Within r²SCAN, IrOsCe in Imma is found to have a formation energy per atom of -0.5 eV/atom.
C12H10B2N2O2 in P21/c was studied in r2SCAN+rVV10, where its formation energy per atom equals -0.3 eV/atom.
Within r²SCAN, Mg2GaGe in P21/m is found to have a formation energy per atom of -0.2 eV/atom.
Within PBEsol, Y3C2 in P-3m1 is found to have a formation energy per atom of -0.3 eV/atom.
In3Mg2Ca3 in Immm was studied in r²SCAN, where its formation energy per atom equals -0.4 eV/atom.
Within r2SCAN+rVV10, AlMnSr2Te5 in Cmc21 is found to have a formation energy per atom of -1.1 eV/atom.
Within r²SCAN, SnAuCa in Imm2 is found to have a formation energy per atom of -0.8 eV/atom.
Within r2SCAN+rVV10, Rb2LiNp2Se6 in C2/m is found to have a formation energy per atom of -1.5 eV/atom.
Within r2SCAN+rVV10, Ag5ZnHf6 in Cmm2 is found to have a formation energy per atom of -0.1 eV/atom.
Within rMS-RPBEl, BaIr2B2 in Fddd is found to have a formation energy per atom of -0.4 eV/atom.
Within r²SCAN, TaCu4Zn5 in P4/mmm is found to have a formation energy per atom of -0.1 eV/atom.
Within r²SCAN, BaCdPH in R-3m is found to have a formation energy per atom of -0.8 eV/atom.
Cu2Zr8InMg in I4/mmm was studied in r²SCAN, where its formation energy per atom equals -0.2 eV/atom.
Within r²SCAN, Cr2Si in I4/mmm is found to have a formation energy per atom of -0.1 eV/atom.
Ni2Sc2Si in Immm was studied in HSE06 (remark: doubtful: it includes the strain energy of another functional's geometry), where its formation energy per atom equals -0.8 eV/atom.
CrMn2GeS6 in R3 was studied in r²SCAN, where its formation energy per atom equals -0.7 eV/atom.